[r²SCAN+rVV10 with HSE06 band edges] Ba₃TiS₅ [No. 140], point defect Tiᵢ (remark: further charges may be stable): emission FWHM at 300 K for hole capture in charge state +1 = 0.36 eV
[r²SCAN+rVV10] Si₀.₆₃Ge₀.₂₆Nb₀.₁₁O₂.₀₆ glass (remark: a learned potential made the glass): optical dielectric constant = 2.44, ε(0) = 4.92
[GGA-PBEsol] InGaV2O8 [C2/m]: ε∞ (isotropic average) = 4.296, mean long-wavelength refractive index = 2.073
[r²SCAN+rVV10] RuAl₂(101)/TlF(100): separation work = 0.55 J m-2, minimum distance across the interface d_min = 2.74 angstrom, interfacial dipole energy = 1.27 eV
[r²SCAN] Cu₂CrSiS₄ [No. 121]: electric field gradient Vzz at Cu = -0.73 ×10²¹ V/m², η of the EFG at Cu = 0.02, magnitude of the Cu quadrupole coupling constant = 3.87 MHz, Cu NQR frequency ν_NQR (highest line) = 1.94 MHz, electric field gradient Vzz at Cr = -2.62 ×10²¹ V/m², η of the EFG at Cr = 0.01
[DFT-LDA] In₅Ga₂P₃Bi₄ [No. 160]: D(E) averaged from about 0.4 eV below to about 0.4 eV above EF = 0.192 states/eV per atom
[r²SCAN] antifluorite Mg₂C, at 300 K: 50% thermal conductivity accumulation frequency = 165 cm^-1, 90% thermal conductivity accumulation frequency = 326 cm^-1
[r²SCAN] MgRh₆Al₅ [No. 71]: imaginary part of the interband dielectric function at 0.5 eV = 15, imaginary part of the interband dielectric function at 0.75 eV = 16, imaginary part of the interband dielectric function at 1 eV = 22, imaginary part of the interband dielectric function at 1.25 eV = 25, imaginary part of the interband dielectric function at 1.5 eV = 22, imaginary part of the interband dielectric function at 2 eV = 17